r2SCAN meta-GGA run on IrGdGe (Pnma) finished: states at the Fermi level per eV per atom of its element (Gd 5d) = 0.41, states at the Fermi level per eV per atom of its element (Gd 4f) = 0.029, states at the Fermi level per eV per atom of its element (Ir 5d) = 0.36, states at the Fermi level per eV per atom of its element (Ge 4s) = 0.031, states at the Fermi level per eV per atom of its element (Ge 4p) = 0.25
r2SCAN meta-GGA run on Sn3GaPt4La2 (P-4m2) finished: states at the Fermi level per eV per atom of its element (La 5d) = 0.78, states at the Fermi level per eV per atom of its element (La 4f) = 0.086, states at the Fermi level per eV per atom of its element (Pt 5d) = 0.29, states at the Fermi level per eV per atom of its element (Ga 4s) = 0.034, states at the Fermi level per eV per atom of its element (Ga 4p) = 0.46, states at the Fermi level per eV per atom of its element (Sn 5s) = 0.028